## Ge8Se7S (#2)
r²SCAN+D4 results
phononic thermal conductivity κ_ph parallel to the crystallographic a axis at 300 K from the BTE at the r2SCAN level: 6.00 W/(m K)
r2SCAN lattice thermal conductivity κ_L in the b direction at 300 K from the phonon Boltzmann equation: 5.97 W/(m K)
c-axis lattice thermal conductivity at 300 K from the Boltzmann transport equation with r2SCAN: 2.07 W/(m K)
τ_4ph⁻¹/τ_tot⁻¹ for heat-carrying modes (r2SCAN-BTE, T = 300 K): 9.0 %
phonon mean free path at 50% cumulative lattice thermal conductivity at 300 K (BTE, r2SCAN): 38.1 nm
mean κ_lat at 300 K with no phonon–isotope scattering (r2SCAN phonon BTE): 4.05 W/(m K)

## Ca5Pb3Zr8O24 (#146)
r2SCAN results
phononic thermal conductivity κ_ph parallel to the crystallographic a axis at 300 K from the BTE at the r2SCAN level: 2.24 W/(m K)
r2SCAN lattice thermal conductivity κ_L in the b direction at 300 K from the phonon Boltzmann equation: 2.24 W/(m K)
c-axis lattice thermal conductivity at 300 K from the Boltzmann transport equation with r2SCAN: 1.86 W/(m K)
phonon mean free path at 50% cumulative lattice thermal conductivity at 300 K (BTE, r2SCAN): 60.6 nm
mean κ_lat at 300 K with no phonon–isotope scattering (r2SCAN phonon BTE): 2.12 W/(m K)
τ_4ph⁻¹/τ_tot⁻¹ for heat-carrying modes (r2SCAN-BTE, T = 300 K): 13.7 %

## Sr3Al2As4 (#15)
r²SCAN+rVV10 results
phononic thermal conductivity κ_ph parallel to the crystallographic a axis at 300 K from the BTE at the r2SCAN level: 2.15 W/(m K)
r2SCAN lattice thermal conductivity κ_L in the b direction at 300 K from the phonon Boltzmann equation: 2.23 W/(m K)
c-axis lattice thermal conductivity at 300 K from the Boltzmann transport equation with r2SCAN: 1.74 W/(m K)
phonon mean free path at 50% cumulative lattice thermal conductivity at 300 K (BTE, r2SCAN): 34.9 nm
mean κ_lat at 300 K with no phonon–isotope scattering (r2SCAN phonon BTE): 2.04 W/(m K)
τ_4ph⁻¹/τ_tot⁻¹ for heat-carrying modes (r2SCAN-BTE, T = 300 K): 9.0 %

## AgCdAlTe3 (#8)
r2SCAN results
phononic thermal conductivity κ_ph parallel to the crystallographic a axis at 300 K from the BTE at the r2SCAN level: 1.88 W/(m K)
r2SCAN lattice thermal conductivity κ_L in the b direction at 300 K from the phonon Boltzmann equation: 2.25 W/(m K)
c-axis lattice thermal conductivity at 300 K from the Boltzmann transport equation with r2SCAN: 1.86 W/(m K)
phonon mean free path at 50% cumulative lattice thermal conductivity at 300 K (BTE, r2SCAN): 83.9 nm
mean κ_lat at 300 K with no phonon–isotope scattering (r2SCAN phonon BTE): 1.99 W/(m K)
τ_4ph⁻¹/τ_tot⁻¹ for heat-carrying modes (r2SCAN-BTE, T = 300 K): 25.0 %

## PbCd6O8 (#225)
r2SCAN results
phononic thermal conductivity κ_ph parallel to the crystallographic a axis at 300 K from the BTE at the r2SCAN level: 3.75 W/(m K)
r2SCAN lattice thermal conductivity κ_L in the b direction at 300 K from the phonon Boltzmann equation: 3.75 W/(m K)
c-axis lattice thermal conductivity at 300 K from the Boltzmann transport equation with r2SCAN: 3.75 W/(m K)
phonon mean free path at 50% cumulative lattice thermal conductivity at 300 K (BTE, r2SCAN): 50.3 nm
mean κ_lat at 300 K with no phonon–isotope scattering (r2SCAN phonon BTE): 3.77 W/(m K)
τ_4ph⁻¹/τ_tot⁻¹ for heat-carrying modes (r2SCAN-BTE, T = 300 K): 9.6 %

## Mg2AlAsN4 (#31)
r2SCAN results
phononic thermal conductivity κ_ph parallel to the crystallographic a axis at 300 K from the BTE at the r2SCAN level: 76.98 W/(m K)
r2SCAN lattice thermal conductivity κ_L in the b direction at 300 K from the phonon Boltzmann equation: 49.85 W/(m K)
c-axis lattice thermal conductivity at 300 K from the Boltzmann transport equation with r2SCAN: 73.50 W/(m K)
phonon mean free path at 50% cumulative lattice thermal conductivity at 300 K (BTE, r2SCAN): 220.5 nm
mean κ_lat at 300 K with no phonon–isotope scattering (r2SCAN phonon BTE): 68.56 W/(m K)
τ_4ph⁻¹/τ_tot⁻¹ for heat-carrying modes (r2SCAN-BTE, T = 300 K): 1.9 %